Computed values

When CoHf$_6$N$_4$ (space group Cmcm, #63) is calculated with DFT (r2SCAN), the worst-axis ρ$_{0λ}$ is 34.2 ×10⁻¹⁶ Ω m².